Calculated properties

Calculations on Ni₂₄Fe₃Ge₄Sb (Pm3̄m) with DFT-r2SCAN yield a total magnetic moment per atom of 0.60 μB per atom.